Simulation summary

We ran r²SCAN on rhombohedral InSrB2O6 in R-3 and found that its unit-cell volume (hexagonal axes) is 375.1 Å³ and its number of atoms in the cell is 30.
When cubic Ga3TiPt4Ge4 in P-43m is calculated with HSE06, the unit cell volume is 211.7 Å³ and the number of formula units Z is 1.
When tetragonal Ga2Re2YC in P4/mmm is calculated with MACE-MPA-0 (machine-learned potential), the conventional cell volume (6 atoms) is 92.62 Å³.
We ran r²SCAN on bcc Fe in Im-3m and found that its volume of the conventional unit cell (2 atoms) is 23.48 Å³.
We ran GGA-PBEsol on monoclinic Pt3TeSSe4 in Cm and found that its unit-cell volume (Z = 2) is 366.1 Å³.
When In3PAsSb in Imm2 is calculated with PBE+D3, the cell volume V (12 atoms) is 365.1 Å³.
We ran r²SCAN on monoclinic In2Ni4Sr3 in C2/m and found that its volume of the unit cell is 407.7 Å³, its number of atoms in the cell is 18 and its volume per atom is 22.65 Å³.
When RbBiF4 in P21/m is calculated with rev-vdW-DF2, the volume of the unit cell (Z = 4) is 473.5 Å³ and the volume per atom is 19.73 Å³.
We ran r²SCAN on monoclinic ZnEu2H4I2 in C2 and found that its cell volume is 386.3 Å³ and its number of atoms in the cell is 18.
We ran PET-MAD-S 1.6 (machine-learned potential) on orthorhombic SiPb in Iba2 and found that its cell volume V (16 atoms) is 440.2 Å³.
We ran GGA-PBE on orthorhombic TaSi2C3 in Imm2 and found that its cell volume (12 atoms) is 140.9 Å³.
We ran Tersoff (force field) on ZnO in F-43m and found that its volume of the conventional unit cell is 94.33 Å³, its number of atoms in the cell is 8 and its volume per atom is 11.79 Å³.
We ran SG4 on monoclinic Al6NiCu3Co2 in Pm and found that its volume of the conventional unit cell (Z = 1) is 145.7 Å³.
We ran LDA on hexagonal ScTe in P63/mmc and found that its unit cell volume (Z = 4) is 187.9 Å³.
When Ag is calculated with r²SCAN+rVV10, the volume of the unit cell is 68.06 Å³, the number of atoms in the cell is 4 and the volume per atom is 17.02 Å³.
When cubic pyrochlore Sc2Ge2O7 is calculated with r²SCAN+rVV10, the conventional cell volume (Z = 8) is 880.9 Å³ and the volume per atom is 10.01 Å³.